Computed values

Task: estimate the r2SCAN+rVV10 result for C2H8N4O3 (P2_1/c).
Answer: cell volume 559.6 Å³, number of formula units Z 4 and volume per atom 8.230 Å³

Task: estimate the r²SCAN result for InPuOS2 (P4/nmm).
Answer: cell volume 194.0 Å³ and number of formula units Z 2

Task: estimate the LDA result for HgNi (Pm-3m).
Answer: cell volume (2 atoms) 28.57 Å³

Task: estimate the PBEsol result for Mg2Cd2SeTe3 (P3m1).
Answer: cell volume 256.1 Å³, number of formula units Z 1 and volume per atom 32.01 Å³